crystal & space group & case & functional & frequency below which heat is carried (50%) [cm-1] & frequency below which heat is carried (90%) [cm-1] \\
\hline
ordered InSb$_{0.25}$As$_{0.75}$ & P$\bar{4}$3m, #215 & at 300 K & r2SCAN+rVV10 & 32 & 77 \\
LiCaN & Pnma & at 300 K & r2SCAN & 103 & 251 \\
monazite NdPO$_4$ & - & at 300 K & r2SCAN & 63 & 193 \\
MnAlO(PO$_4$) & P2$_1$/c, #14 & at 600 K & r2SCAN+U & 59 & 227 \\